Calculations on CaPtF6 (space group P-31c) with r²SCAN yield an energy above the ground-state hull of 0.0 meV per atom, a crystal binding energy relative to isolated atoms of 4.22 eV/atom, a D_calc of 5.00 g/cm3 and a ΔE_f with SOC of -2.606 eV/atom. When CaPtF6 (LiSbF6 type, R-3) is measured, the density is 4.86 g/cm³ (powder).

With GGA-PBEsol, we obtain for rhombohedral Ba₂LiO₂Br (space group R3̄m) (on the lattice of Sr2LiO2Br) a lowest Γ-point phonon frequency excluding acoustic modes (imaginary reported as negative) of 44.19 cm-1, an ε_∞ (isotropic average) of 3.747, a n_avg (long-wavelength limit, mean over directions) of 1.936 and a refractive index difference n_e − n_o of -0.166.